DFT results

| Compound | Symmetry | Theory | Vzz(K) [×10²¹ V/m²] | EFG asymmetry parameter η at the K site | Size of the K NMR quadrupolar coupling CQ [MHz] | Frequency of the uppermost K NQR line [MHz] | Vzz(Ac) [×10²¹ V/m²] | EFG asymmetry parameter η at the Ac site |
|---|---|---|---|---|---|---|---|---|
| KNa2AcI6 | R3, No. 146 | r2SCAN+rVV10 | 0.49 | 0.00 | 0.710 | 0.355 | 2.25 | 0.00 |